Computed values

- monoclinic Al2Se5 (C2/m), conduction electrons: HSE06 with spin–orbit coupling Seebeck coefficient at 600 K (doping 1e+18 per cm³) -566 μV/K, Seebeck coefficient at 600 K (doping 1e+19 per cm³) -370 μV/K, Seebeck coefficient at 600 K (doping 1e+20 per cm³) -189 μV/K, Seebeck coefficient at 600 K (doping 1e+21 per cm³) -34 μV/K
- Mg2Nb2O7 (P-1), holes: r2SCAN with spin–orbit coupling Seebeck coefficient at 600 K (doping 1e+18 per cm³) 776 μV/K, Seebeck coefficient at 600 K (doping 1e+19 per cm³) 577 μV/K, Seebeck coefficient at 600 K (doping 1e+20 per cm³) 380 μV/K, Seebeck coefficient at 600 K (doping 1e+21 per cm³) 189 μV/K